{"compound": "CdO₆Sn₂Zn", "space_group": "#146", "method": "PBE", "cell volume (hexagonal axes, 30 atoms) [Å³]": 382.1, "volume per atom [Å³]": 12.74}
{"compound": "Li₂NbO₆Ta", "space_group": "#146", "method": "PBEsol", "conventional cell volume (hexagonal axes) [Å³]": 315.2, "number of formula units Z": 3, "volume per atom [Å³]": 10.51}
{"compound": "Au₂GePd₃", "space_group": "#65", "method": "r2SCAN", "cell volume V (24 atoms) [Å³]": 379.2}
{"compound": "Ge₃Mo₂Nb₂Si₅", "space_group": "#38", "method": "PBEsol", "unit cell volume (24 atoms) [Å³]": 345.8}
{"compound": "K₂O₄W", "space_group": "#227", "method": "r2SCAN", "cell volume (56 atoms) [Å³]": 984.5}
{"compound": "CdPt₆Sc", "space_group": "#123", "method": "r2SCAN+SOC", "cell volume [Å³]": 126.9, "number of formula units Z": 1}
{"compound": "ordered Li₃As₀.₅Sb₀.₅", "space_group": "#187", "method": "r2SCAN", "unit-cell volume [Å³]": 142.2, "number of atoms in the cell": 8}
{"compound": "Cl₆Li₂Te", "space_group": "#162", "method": "r2SCAN+rVV10", "conventional cell volume [Å³]": 206.8, "number of atoms in the cell": 9, "volume per atom [Å³]": 22.98}
{"compound": "PbSi₇", "space_group": "#146", "method": "r2SCAN", "volume of the unit cell (hexagonal axes) [Å³]": 482.7, "number of atoms in the cell": 24}
{"compound": "CuNiTi", "space_group": "#107", "method": "r2SCAN", "conventional cell volume [Å³]": 75.72, "number of atoms in the cell": 6}
{"compound": "As₂Ge₄Te₇", "space_group": "#166", "method": "r2SCAN+D4", "conventional cell volume (hexagonal axes, Z = 3) [Å³]": 1060}
{"compound": "Ti4HfC4", "space_group": "I4/m", "method": "PBEsol", "cell volume V [Å³]": 207.5, "number of formula units Z": 2}
{"compound": "Cd₃Mg₂S₄Se", "space_group": "#44", "method": "r2SCAN", "unit cell volume (20 atoms) [Å³]": 397.8}
{"compound": "BaGeK₂Se₄", "space_group": "#121", "method": "HSEsol", "conventional cell volume (16 atoms) [Å³]": 472.5}
{"compound": "Cu₂Ir₂O₃S₃", "space_group": "#8", "method": "r2SCAN", "unit cell volume [Å³]": 298.1, "number of formula units Z": 2}
{"compound": "MgN₄Si₂Zn", "space_group": "#7", "method": "PET-OMAD-S (machine-learned potential)", "volume of the conventional unit cell (16 atoms) [Å³]": 167.4}
{"compound": "B1 NZr", "method": "HSE06+D3", "unit cell volume [Å³]": 92.08, "number of atoms in the cell": 8}
{"compound": "Mn8CN", "space_group": "Fm-3m", "method": "BEEF-vdW", "remark": "doubtful", "unit cell volume (40 atoms) [Å³]": 466.8}
{"compound": "CuKSe", "space_group": "#194", "method": "r2SCAN", "conventional cell volume (Z = 2) [Å³]": 144.5}
{"compound": "Cd₂Hg₂SSe₂Te", "space_group": "#38", "method": "HSE06", "volume of the unit cell [Å³]": 477.0, "number of formula units Z": 2, "volume per atom [Å³]": 29.81}
{"compound": "RhPt2Zn", "space_group": "I-4m2", "method": "HSE06", "cell volume V [Å³]": 115.1, "number of atoms in the cell": 8}
{"compound": "GaGe₃Ni₄", "space_group": "#26", "method": "r2SCAN", "volume of the conventional unit cell (Z = 2) [Å³]": 211.7}
{"compound": "PdRuSc₂", "space_group": "#225", "method": "OFR2", "volume of the conventional unit cell [Å³]": 266.8, "number of atoms in the cell": 16, "volume per atom [Å³]": 16.67}
{"compound": "Sc2MoC2N", "space_group": "P63/mmc", "method": "r2SCAN", "unit cell volume (12 atoms) [Å³]": 133.8}
{"compound": "Hf₅N₆Nb", "space_group": "#12", "method": "r2SCAN", "unit-cell volume (24 atoms) [Å³]": 275.5}
{"compound": "AgBa₂Pt₃Sn₄", "space_group": "#115", "method": "HSEsol+SOC", "unit cell volume (Z = 1) [Å³]": 237.6}
{"compound": "Ir₂O₈TiW", "space_group": "#71", "method": "r2SCAN", "unit cell volume [Å³]": 259.8, "number of formula units Z": 2, "volume per atom [Å³]": 10.82}
{"compound": "B₂S₄Sr", "space_group": "#87", "method": "PBEsol", "cell volume V [Å³]": 262.7, "number of atoms in the cell": 14, "volume per atom [Å³]": 18.76}
{"compound": "F₆Hg₂InNb", "space_group": "#162", "method": "r2SCAN+rVV10", "cell volume (Z = 1) [Å³]": 176.9}
{"compound": "Bi₂Ca₂O₅", "space_group": "#11", "method": "HSE06", "unit cell volume [Å³]": 329.8, "number of formula units Z": 2}
{"compound": "WRuPtNi", "space_group": "I-4m2", "method": "r2SCAN", "unit cell volume (8 atoms) [Å³]": 109.9}
{"compound": "CrSi₂", "space_group": "#70", "method": "optB88-vdW", "volume of the conventional unit cell (Z = 8) [Å³]": 288.9}